{"formula": "gold (Au)", "sg": "P63/mmc, hexagonal", "xc": "r2SCAN+rVV10", "unit cell volume [Å³]": 103.4, "number of atoms in the cell": 6, "volume per atom [Å³]": 17.24}
{"formula": "CaZrMo(PO4)3", "sg": "R3c, rhombohedral", "xc": "r2SCAN+U", "unit cell volume (hexagonal axes) [Å³]": 1509, "number of atoms in the cell": 108}
{"formula": "LiPtSc6I12", "sg": "R-3, rhombohedral", "xc": "r2SCAN+rVV10", "unit cell volume (hexagonal axes, Z = 3) [Å³]": 1948}
{"formula": "NaTl2YCl6", "sg": "Fm-3m, cubic", "xc": "r2SCAN+rVV10", "unit cell volume (40 atoms) [Å³]": 1139}
{"formula": "Pt2Ge2TeS", "sg": "P21, monoclinic", "xc": "PBEsol0", "unit cell volume (12 atoms) [Å³]": 219.6, "volume per atom [Å³]": 18.30}
{"formula": "Ba5Te2O11", "sg": "Immm", "xc": "r2SCAN+rVV10", "unit cell volume [Å³]": 594.4, "number of formula units Z": 2}
{"formula": "tricalcium orthophosphate (Ca3(PO4)2)", "sg": "P-1, triclinic", "xc": "r2SCAN", "unit cell volume [Å³]": 675.0, "number of atoms in the cell": 52}
{"formula": "RaCuZnF7", "sg": "P21/c, monoclinic", "xc": "r2SCAN+U", "unit cell volume (Z = 4) [Å³]": 534.0, "volume per atom [Å³]": 13.35}